Calculations on Ca4TaN4 (space group P-1) with r²SCAN yield a single-axis rms displacement u_rms (Ca, 298 K) of 0.089 Å, a single-axis rms displacement u_rms (Ta, 298 K) of 0.066 Å and a single-axis rms displacement u_rms (N, 298 K) of 0.092 Å. Calculations on cubic Ti3TaC4 (space group Pm-3m) with r²SCAN yield a single-axis rms displacement u_rms (Ti, 298 K) of 0.052 Å, a single-axis rms displacement u_rms (Ta, 298 K) of 0.047 Å and a single-axis rms displacement u_rms (C, 298 K) of 0.057 Å. With r2SCAN+U, we obtain for quadruple perovskite HoCu3Fe4O12 a single-axis rms displacement u_rms (Ho, 298 K) of 0.096 Å, a single-axis rms displacement u_rms (Cu, 298 K) of 0.060 Å, a single-axis rms displacement u_rms (Fe, 298 K) of 0.063 Å and a single-axis rms displacement u_rms (O, 298 K) of 0.075 Å. With r2SCAN+rVV10, we obtain for trigonal RbK2Br3 (space group P-3m1) a single-axis rms displacement u_rms (Rb, 298 K) of 0.168 Å, a single-axis rms displacement u_rms (K, 298 K) of 0.167 Å and a single-axis rms displacement u_rms (Br, 298 K) of 0.167 Å. Calculations on monoclinic K2Cu3P4O12F4 (space group P21/c) with r²SCAN yield a single-axis rms displacement u_rms (K, 298 K) of 0.140 Å, a single-axis rms displacement u_rms (Cu, 298 K) of 0.116 Å, a single-axis rms displacement u_rms (P, 298 K) of 0.098 Å, a single-axis rms displacement u_rms (O, 298 K) of 0.124 Å and a single-axis rms displacement u_rms (F, 298 K) of 0.135 Å. With r²SCAN, we obtain for ZnSe2O5 (space group Pbcn) a single-axis rms displacement u_rms (Zn, 298 K) of 0.095 Å, a single-axis rms displacement u_rms (Se, 298 K) of 0.087 Å and a single-axis rms displacement u_rms (O, 298 K) of 0.112 Å. With r²SCAN, we obtain for Sm2MnGa6 (space group Fm-3m) a single-axis rms displacement u_rms (Sm, 298 K) of 0.079 Å, a single-axis rms displacement u_rms (Mn, 298 K) of 0.081 Å and a single-axis rms displacement u_rms (Ga, 298 K) of 0.086 Å. Calculations on monoclinic Ca3Si2As4 (space group C2/c) with r²SCAN yield a single-axis rms displacement u_rms (Ca, 298 K) of 0.103 Å, a single-axis rms displacement u_rms (Si, 298 K) of 0.087 Å and a single-axis rms displacement u_rms (As, 298 K) of 0.091 Å. Calculations on rhombohedral MgMnGa2O6 (space group R3) with r2SCAN+U yield a single-axis rms displacement u_rms (Mg, 298 K) of 0.067 Å, a single-axis rms displacement u_rms (Mn, 298 K) of 0.052 Å, a single-axis rms displacement u_rms (Ga, 298 K) of 0.060 Å and a single-axis rms displacement u_rms (O, 298 K) of 0.066 Å. With r²SCAN, we obtain for CuMg(SO4)2 (space group P21/c) a single-axis rms displacement u_rms (Cu, 298 K) of 0.095 Å, a single-axis rms displacement u_rms (Mg, 298 K) of 0.083 Å, a single-axis rms displacement u_rms (S, 298 K) of 0.073 Å and a single-axis rms displacement u_rms (O, 298 K) of 0.098 Å. Calculations on AgVP2S6 (space group P2/c) with r2SCAN+rVV10 yield a single-axis rms displacement u_rms (Ag, 298 K) of 0.219 Å, a single-axis rms displacement u_rms (V, 298 K) of 0.109 Å, a single-axis rms displacement u_rms (P, 298 K) of 0.105 Å and a single-axis rms displacement u_rms (S, 298 K) of 0.124 Å. Calculations on Sr3Al3TaSi2O14 (space group P321) with r²SCAN yield a single-axis rms displacement u_rms (Sr, 298 K) of 0.083 Å, a single-axis rms displacement u_rms (Al, 298 K) of 0.070 Å, a single-axis rms displacement u_rms (Ta, 298 K) of 0.064 Å, a single-axis rms displacement u_rms (Si, 298 K) of 0.069 Å and a single-axis rms displacement u_rms (O, 298 K) of 0.090 Å. Calculations on tetragonal NdGa2Al2 (space group I4/mmm) with r²SCAN yield a single-axis rms displacement u_rms (Nd, 298 K) of 0.092 Å, a single-axis rms displacement u_rms (Ga, 298 K) of 0.094 Å and a single-axis rms displacement u_rms (Al, 298 K) of 0.098 Å. Calculations on rhombohedral Cm6HfO12 (space group R-3) with r²SCAN yield a per-axis r.m.s. atomic displacement of Cm at T = 298 K of 0.065 Å, a single-axis rms displacement u_rms (Hf, 298 K) of 0.060 Å and a single-axis rms displacement u_rms (O, 298 K) of 0.083 Å. Calculations on trigonal Ba3Ge6O12N2 (space group P-3) with r²SCAN yield a single-axis rms displacement u_rms (Ba, 298 K) of 0.108 Å, a single-axis rms displacement u_rms (Ge, 298 K) of 0.079 Å, a single-axis rms displacement u_rms (O, 298 K) of 0.108 Å and a single-axis rms displacement u_rms (N, 298 K) of 0.095 Å. With r²SCAN, we obtain for orthorhombic KNa2AuO2 (space group Pnnm) a single-axis rms displacement u_rms (K, 298 K) of 0.142 Å, a single-axis rms displacement u_rms (Na, 298 K) of 0.134 Å, a single-axis rms displacement u_rms (Au, 298 K) of 0.105 Å and a single-axis rms displacement u_rms (O, 298 K) of 0.119 Å.